Q: What does HSE06 give for Ge11Mn12O36Si in P1, #1 (remark: the magnetic order is undecided)?
A: The maximum local magnetic moment is 4.24 μ_B, the μ_0M is 0.00 T and the lowest energy among non-FM spin configurations, referenced to FM is -22 meV per magnetic atom.

Task: estimate the r2SCAN result for CoPt2 intermetallic in Immm, #71.
Answer: maximum local magnetic moment 2.21 μ_B, μ_0M 0.76 T, abs(P(E_F)) 29 % and lowest energy among non-FM spin configurations, referenced to FM 64 meV per magnetic atom